Computed values

formula & symmetry & theory & result \\
\hline
AgZnAl6 & No. 38 & r²SCAN & unscreened Drude plasma energy 9.88 eV; smallest principal Drude plasma energy ħω_p 9.11 eV; lowest bulk plasmon energy 15.47 eV; −Re(ε)/Im(ε) at a wavelength of 633 nm 1.3; fraction of incident sunlight absorbed by an opaque specimen 13 %; visible light transmittance of a 10 nm film 11 % \\
PuPb3 & No. 221 & r²SCAN & unscreened Drude plasma energy 3.92 eV; lowest bulk plasmon energy 12.56 eV; −Re(ε)/Im(ε) at a wavelength of 633 nm 0.72; fraction of incident sunlight absorbed by an opaque specimen 28 %; visible light transmittance of a 10 nm film 16 %; average interband ε₂ between 800 and 2500 nm 65 \\
La4AsPSe2 & P2/m & r2SCAN+rVV10 & unscreened Drude plasma energy 4.05 eV; smallest principal Drude plasma energy ħω_p 3.90 eV; lowest bulk plasmon energy 1.50 eV; width of the transparent region above the plasmon frequency 0.55 eV; fraction of incident sunlight absorbed by an opaque specimen 59 %; visible light transmittance of a 10 nm film 70 % \\
Pd4Au3Pb & No. 139 & r²SCAN & unscreened Drude plasma energy 5.29 eV; smallest principal Drude plasma energy ħω_p 5.07 eV; −Re(ε)/Im(ε) at a wavelength of 633 nm 0.30; fraction of incident sunlight absorbed by an opaque specimen 36 %; visible light transmittance of a 10 nm film 27 %; width of the energy range where the principal components of Re ε differ in sign 0.00 eV \\
Mo2Co3Ir3 & No. 187 & r²SCAN & unscreened Drude plasma energy 3.57 eV; smallest principal Drude plasma energy ħω_p 3.42 eV; fraction of incident sunlight absorbed by an opaque specimen 35 %; visible light transmittance of a 10 nm film 7 %; width of the energy range where the principal components of Re ε differ in sign 0.00 eV; average interband ε₂ between 800 and 2500 nm 53 \\
TaNbVRu & No. 99 & r²SCAN & unscreened Drude plasma energy 5.18 eV; smallest principal Drude plasma energy ħω_p 4.39 eV; lowest bulk plasmon energy 10.90 eV; fraction of incident sunlight absorbed by an opaque specimen 38 %; visible light transmittance of a 10 nm film 19 %; width of the energy range where the principal components of Re ε differ in sign 0.00 eV \\
Sc8CO3S3 & No. 166 & r²SCAN & unscreened Drude plasma energy 2.33 eV; smallest principal Drude plasma energy ħω_p 1.96 eV; lowest bulk plasmon energy 16.19 eV; −Re(ε)/Im(ε) at a wavelength of 633 nm 0.40; fraction of incident sunlight absorbed by an opaque specimen 47 %; visible light transmittance of a 10 nm film 51 % \\
TbMg & Pm-3m & r²SCAN & unscreened Drude plasma energy 3.79 eV; lowest bulk plasmon energy 4.71 eV; width of the transparent region above the plasmon frequency 0.00 eV; −Re(ε)/Im(ε) at a wavelength of 633 nm 0.09; fraction of incident sunlight absorbed by an opaque specimen 43 %; visible light transmittance of a 10 nm film 26 % \\
MnFeIrSi & No. 216 & r²SCAN & unscreened Drude plasma energy 3.40 eV; lowest bulk plasmon energy 20.28 eV; fraction of incident sunlight absorbed by an opaque specimen 47 %; visible light transmittance of a 10 nm film 24 %; average interband ε₂ between 800 and 2500 nm 33 \\
Ba2Ta5O9 & No. 123 & r²SCAN & unscreened Drude plasma energy 3.19 eV; smallest principal Drude plasma energy ħω_p 1.06 eV; lowest bulk plasmon energy 1.00 eV; interband absorption onset energy 0.89 eV; width of the transparent region above the plasmon frequency 0.00 eV; fraction of incident sunlight absorbed by an opaque specimen 63 % \\
B2 GdAl & - & r²SCAN & unscreened Drude plasma energy 3.21 eV; lowest bulk plasmon energy 13.45 eV; fraction of incident sunlight absorbed by an opaque specimen 43 %; visible light transmittance of a 10 nm film 17 %; average interband ε₂ between 800 and 2500 nm 24 \\
YRh4Sn6 & I-42m & r²SCAN & unscreened Drude plasma energy 2.97 eV; smallest principal Drude plasma energy ħω_p 2.51 eV; lowest bulk plasmon energy 14.65 eV; fraction of incident sunlight absorbed by an opaque specimen 52 %; visible light transmittance of a 10 nm film 21 %; width of the energy range where the principal components of Re ε differ in sign 0.00 eV \\